First-principles data

Cr₂WNb in Fm3̄m, #225 by revTPSS → E_f 0.02 eV per atom
La₆SiAs₂S₃ in C2/m, #12 by r2SCAN+rVV10 → shear modulus 43.8 GPa, E 110 GPa, lateral contraction ratio ν 0.26, ρ 5.55 g/cc, bulk modulus under hydrostatic loading 75.0 GPa, universal anisotropy index A^U 1.1